First-principles data

triclinic Fe4 Mo1 (space group P-1) was studied in PBEsol, where its cell volume V (5 atoms) equals 59.02 Å³.
hexagonal B4 Nb1 Zr1 (space group P6/mmm) was studied in r2SCAN, where its cell volume V (6 atoms) equals 58.34 Å³.
Within r2SCAN, Sn3Ge5S12 (space group P21) is found to have a cell volume V of 1064 Å³, a number of formula units Z of 2 and a volume per atom of 26.59 Å³.
tetragonal Al5 Co1 (space group P4/mmm) was studied in LDA, where its cell volume V equals 85.52 Å³ and its number of atoms in the cell equals 6.
orthorhombic Cd1 Hg1 Te2 (space group Fdd2) was studied in HSE06, where its cell volume V equals 1132 Å³ and its number of formula units Z equals 8.
Within MS1, tetragonal Hf1 Sb2 (space group P4/nmm) is found to have a cell volume V (Z = 2) of 142.0 Å³ and a volume per atom of 23.67 Å³.
GaB3PAs3 (space group Cm) was studied in GFN1-xTB (tight binding), where its cell volume V equals 243.9 Å³ and its number of atoms in the cell equals 16.
tetragonal Cs1 Sc1 Te2 (space group I4/mcm) was studied in r2SCAN+rVV10, where its cell volume V equals 634.4 Å³, its number of formula units Z equals 4 and its volume per atom equals 39.65 Å³.
Within MACE-MPA-0 (machine-learned potential), rorisite (CaFCl) is found to have a cell volume V of 104.5 Å³ and a number of atoms in the cell of 6.
Within PET-MAD-S 1.6 (machine-learned potential), GaSb-I is found to have a cell volume V (Z = 4) of 231.3 Å³.
Within PBE, GaAlNP (space group P3m1) is found to have a cell volume V (4 atoms) of 62.91 Å³ and a volume per atom of 15.73 Å³.
Within r2SCAN, monoclinic C3 Gd2 Mo2 (space group C2/m) is found to have a cell volume V of 211.7 Å³ and a number of atoms in the cell of 14.
Within r2SCAN, Co3GaGe3 (space group P-1) is found to have a cell volume V (Z = 2) of 190.4 Å³ and a volume per atom of 13.60 Å³.
triclinic Br4 H4 N1 P1 (space group P-1) was studied in r2SCAN+D4, where its cell volume V equals 420.2 Å³, its number of atoms in the cell equals 20 and its volume per atom equals 21.01 Å³.
Within PBEsol, Au2Sb (space group P4/nmm) is found to have a cell volume V (Z = 2) of 121.0 Å³.
Within PBEsol, RbAlTh2Ti2O10 (space group P21/c) is found to have a cell volume V of 423.7 Å³, a number of formula units Z of 2 and a volume per atom of 13.24 Å³.
Within r2SCAN, B2 TiNi is found to have a cell volume V of 26.68 Å³ and a number of formula units Z of 1.
monoclinic Hf1 N4 Si2 (space group Cc) was studied in SevenNet-l3i5 (machine-learned potential), where its cell volume V (28 atoms) equals 305.4 Å³ and its volume per atom equals 10.91 Å³.
CsCl-type HfCo was studied in PBEsol (remark: not the ground state), where its cell volume V equals 30.46 Å³ and its number of formula units Z equals 1.
Within r2SCAN, orthorhombic Ru1 Sc3 Si3 (space group Pnma) is found to have a cell volume V of 479.1 Å³, a number of formula units Z of 4 and a volume per atom of 17.11 Å³.
orthorhombic Cd1 Hg2 S1 Te2 (space group Imm2) was studied in PET-OMat-S (machine-learned potential), where its cell volume V equals 397.7 Å³ and its number of atoms in the cell equals 12.
Within HSE06, BaCdAu2Ga (space group I-4m2) is found to have a cell volume V of 249.9 Å³ and a number of atoms in the cell of 10.
Within SevenNet-l3i5 (machine-learned potential), trigonal Al1 F6 K2 (space group P-3m1) is found to have a cell volume V (9 atoms) of 130.8 Å³.
monoclinic Ba4 Ce1 Mn3 O32 P8 (space group C2/m) was studied in r2SCAN+U, where its cell volume V equals 1330 Å³, its number of atoms in the cell equals 96 and its volume per atom equals 13.85 Å³.